With PET-MAD, harmonic, on a structure that the potential relaxed and DFT didn't, we obtain for Al2NbC3 (space group R-3m) an upper-to-lower edge frequency ratio of the lowest phonon band gap (machine-learning potential, 1 if no gap) of 1.01, a zero-point vibrational energy (ZPVE) from a machine-learning interatomic potential of 86.1 meV per atom and a MLIP vibrational entropy S_vib at 298 K of 87.0 J/(mol K). With r2SCAN, we obtain for AlGa5 (space group I4/mcm) an E above hull of 108 meV per atom, a cohesive energy Ec of 2.86 eV atom⁻¹, a density of states at the Fermi level of 0.36 per eV per atom, a bare electronic specific heat coefficient γ of 5.16 mJ/(mol K²) and a density of 5.68 g/cm3. Calculations on Co17Y2 (space group P63/mmc) with r2SCAN yield an E above hull of 2 meV per atom, a cohesive energy Ec of 4.73 eV atom⁻¹, a density of states at the Fermi level of 0.90 per eV per atom, a bare electronic specific heat coefficient γ of 40.1 mJ/(mol K²) and a density of 8.22 g/cm3. Measurements on Co17Y2 (P63/mmc) find a density of 8.003 g/cm³ (Th2Ni17 type, X-ray density). With r2SCAN, we obtain for Ga4CuPd2Sr (space group R-3m) an E above hull of 97 meV per atom, a cohesive energy Ec of 3.64 eV atom⁻¹, a density of states at the Fermi level of 0.34 per eV per atom, a bare electronic specific heat coefficient γ of 6.48 mJ/(mol K²) and a density of 7.30 g/cm3. With r2SCAN, we obtain for Ga2Cu4Ti3 (space group C2/m) an E above hull of 32 meV per atom, a cohesive energy Ec of 4.19 eV atom⁻¹, a density of states at the Fermi level of 0.50 per eV per atom, a bare electronic specific heat coefficient γ of 10.53 mJ/(mol K²) and a density of 7.14 g/cm3. Calculations on Pb3Zr5Si (space group P63/mcm) with r2SCAN yield an E above hull of 0.0 meV per atom, a cohesive energy Ec of 5.19 eV atom⁻¹, a density of states at the Fermi level of 0.58 per eV per atom, a bare electronic specific heat coefficient γ of 12.42 mJ/(mol K²), a density of 9.26 g/cm3 and a formation energy per atom including spin-orbit coupling of -0.580 eV atom⁻¹. With r2SCAN, we obtain for RhNi2Co (space group I4/mmm) an E above hull of 10 meV per atom, a cohesive energy Ec of 4.87 eV atom⁻¹, a density of states at the Fermi level of 0.74 per eV per atom, a bare electronic specific heat coefficient γ of 6.96 mJ/(mol K²) and a density of 9.97 g/cm3. Calculations on SnAuSc2 (space group I4/mmm) with r2SCAN yield an E above hull of 107 meV per atom, a cohesive energy Ec of 4.39 eV atom⁻¹, a density of states at the Fermi level of 0.63 per eV per atom, a bare electronic specific heat coefficient γ of 6.00 mJ/(mol K²), a density of 8.19 g/cm3 and a formation energy per atom including spin-orbit coupling of -0.724 eV atom⁻¹. With r2SCAN, we obtain for In4Ag2Ba3 (space group C2/m) an E above hull of 88 meV per atom, a cohesive energy Ec of 2.83 eV atom⁻¹, a density of states at the Fermi level of 0.66 per eV per atom, a bare electronic specific heat coefficient γ of 14.04 mJ/(mol K²) and a density of 6.19 g/cm3. With r2SCAN, we obtain for Mo6WNb2 (space group C2/m) an E above hull of 19 meV per atom, a cohesive energy Ec of 6.14 eV atom⁻¹, a density of states at the Fermi level of 0.48 per eV per atom, a bare electronic specific heat coefficient γ of 10.17 mJ/(mol K²), a density of 10.82 g/cm3 and a formation energy per atom including spin-orbit coupling of -0.066 eV atom⁻¹. Calculations on Mn2AgS4 (space group P2/m) with r2SCAN yield an E above hull of 17 meV per atom, a cohesive energy Ec of 3.70 eV atom⁻¹, a density of states at the Fermi level of 0.29 per eV per atom, a bare electronic specific heat coefficient γ of 4.83 mJ/(mol K²) and a density of 4.28 g/cm3. Calculations on CrV3Ta2 (space group R-3m) with PBEsol+DMFT yield a Sommerfeld coefficient γ of 6.816 mJ/(mol K²). With r2SCAN, we obtain for AuLuSi (space group P-6m2) an E above hull of 0.0 meV per atom, a cohesive energy Ec of 4.96 eV atom⁻¹, a density of states at the Fermi level of 0.14 per eV per atom, a bare electronic specific heat coefficient γ of 0.99 mJ/(mol K²), a density of 11.66 g/cm3 and a formation energy per atom including spin-orbit coupling of -0.856 eV atom⁻¹. With r2SCAN, we obtain for BiIn2Pd8 (space group P4/mmm) an E above hull of 13 meV per atom, a cohesive energy Ec of 4.06 eV atom⁻¹, a density of states at the Fermi level of 0.25 per eV per atom, a bare electronic specific heat coefficient γ of 6.4 mJ/(mol K²), a density of 11.32 g/cm3 and a formation energy per atom including spin-orbit coupling of -0.413 eV atom⁻¹. Calculations on amorphous B61Si28Zr11 oxide with r2SCAN+rVV10 (remark: a learned potential made the glass) yield a vibrational contribution to the entropy at room temperature of 1.73 k_B per atom and a zero-point energy (ZPE) of 115 meV per atom. With r2SCAN, we obtain for YbRu2 (space group P63/mmc) a cohesive energy Ec of 5.07 eV atom⁻¹, a density of states at the Fermi level of 1.71 per eV per atom, a bare electronic specific heat coefficient γ of 12.12 mJ/(mol K²), a density of 12.04 g/cm3 and a formation energy per atom including spin-orbit coupling of -0.234 eV atom⁻¹. With PBEsol, we obtain for Mg3BN3 (space group P4/mmm) (at 10 GPa) an entropy S at T = 298.15 K of 96.46 J/(mol K). With r2SCAN, we obtain for DyAl3 (space group P63/mmc) an E above hull of 6 meV per atom, a density of states at the Fermi level of 0.23 per eV per atom, a bare electronic specific heat coefficient γ of 2.20 mJ/(mol K²) and a density of 5.30 g/cm3. Measurements on DyAl3 (phase not stated) find a density of 5.267 g/cm³ (X-ray density). With PBEsol, we obtain for BaSrMg4 (space group F-43m) a lowest optical phonon frequency at Γ (imaginary shown as negative) of 92.40 cm^-1, an orientation-averaged linear thermal expansion coefficient αL(300 K) of 22.26 ×10⁻⁶ K⁻¹, an overall Grueneisen parameter (T = 300 K) of 1.287, a Cp(300 K) of 152.10 J/(mol K) and an entropy S at T = 298.15 K of 243.60 J/(mol K). Calculations on Bi2AgBa2 (space group C2/m) with r2SCAN+rVV10 yield an E above hull of 62 meV per atom, a cohesive energy Ec of 3.40 eV atom⁻¹, a density of states at the Fermi level of 0.05 per eV per atom, a bare electronic specific heat coefficient γ of 0.60 mJ/(mol K²), a density of 7.29 g/cm3 and a formation energy per atom including spin-orbit coupling of -0.844 eV atom⁻¹. With r2SCAN, we obtain for Ta2Ge (space group I4/mcm) a lowest optical phonon frequency at Γ (imaginary shown as negative) of 68.19 cm^-1, an orientation-averaged linear thermal expansion coefficient αL(300 K) of 6.632 ×10⁻⁶ K⁻¹, an overall Grueneisen parameter (T = 300 K) of 1.798, a Cp(300 K) of 72.57 J/(mol K) and an entropy S at T = 298.15 K of 103.89 J/(mol K). With PBEsol+DMFT, we obtain for TlNb2 (space group I4/mmm) a Sommerfeld coefficient γ of 5.841 mJ/(mol K²). Calculations on Co8MgSc3 (space group R3m) with PBEsol, harmonic yield a ratio of upper to lower edge frequency of the lowest phonon band gap (PBEsol, 1 if no gap) of 1, a ZPE (PBEsol) of 37.4 meV per atom and a S_vib (298 K, PBEsol) of 336 J/(mol K). Calculations on RbBi3S5 (space group Pnma) with r2SCAN+rVV10 yield a vibrational entropy S_vib at T = 50 K of 67.5 J/(mol K), a vibrational entropy S_vib at T = 100 K of 154.8 J/(mol K), a vibrational entropy S_vib at T = 200 K of 281.7 J/(mol K), a vibrational entropy S_vib at T = 298 K of 364.5 J/(mol K), a vibrational entropy S_vib at T = 600 K of 517.5 J/(mol K) and a vibrational entropy S_vib at T = 1000 K of 631.8 J/(mol K).